crystal & space group & functional & result \\
\hline
RhCo$_4$ & #166 & PET-OMat-S (machine-learned potential) & volume of the conventional unit cell (hexagonal axes) 175.6 Å³; number of formula units Z 3; volume per atom 11.71 Å³ \\
EuLuCl$_6$ & #174 & GGA-PBEsol & cell volume (Z = 1) 185.4 Å³; volume per atom 23.17 Å³ \\